When a trigonal ordered Hg₀.₅Zn₀.₅S₀.₅Se₀.₅(112̄0) slab (space group P3m1, trigonal) (8.1 Å thick layer) is calculated with RPBE, the surface electron affinity is 4.04 eV.
When a two-dimensional crystal of trigonal ordered GaSe₀.₅S₀.₅ (space group P3m1, trigonal) (3L) is calculated with LDA (remark: doubtful), the surface electron affinity is 5.07 eV.
When a trigonal tin(IV) oxide(0001) slab (space group P3₁21, trigonal) (6.3 Å thick layer) is calculated with HSE, the surface electron affinity is 6.11 eV. When SnO2 (P42/mnm) is measured, the surface electron affinity is 4.8 eV.
We ran r²SCAN on a monoclinic Cd₂Hg₃ZnTe₆(010) slab (space group Cm, monoclinic) (6.7 Å thick layer) and found that its surface electron affinity is 3.58 eV.
When a monoclinic ordered ZnS₀.₅Se₀.₅(010) slab (space group Cm, monoclinic) (5.8 Å thick layer) is calculated with PBE0@PBE, the surface electron affinity is 2.80 eV.
When a monoclinic YSc₄N₅(100) slab (space group C2/m, monoclinic) (9.4 Å thick layer) is calculated with GGA-PBE, the surface electron affinity is 3.12 eV.
We ran revPBE on a two-dimensional crystal of CrFeBr₆ (under an in-plane biaxial strain of +1.6%) (remark: not the ground state) and found that its electron affinity is 5.92 eV.
When a sheet of HfSSe (space group P-3m1) (2 layers) is calculated with PBE0@PBE (remark: doubtful), the surface electron affinity is 4.36 eV.
We ran GGA-PBEsol on a pyrite-type magnesium difluoride(001) slab (9.9 Å thick layer) and found that its surface electron affinity is 2.68 eV.
When a hexagonal lithium zinc antimonide(101̄0) slab (11.6 Å thick layer) is calculated with GGA-PBE, the surface electron affinity is 3.95 eV.
When a two-dimensional crystal of monoclinic ordered HfSe₀.₇₅S₁.₂₅ (space group Cm, monoclinic) (1L nanosheet) is calculated with LDA, the surface electron affinity is 5.47 eV.
We ran PBE+rVV10L on the (11-20) surface of LaYO3 (space group P-3m1) (7.5 Å film) and found that its surface electron affinity is 1.51 eV.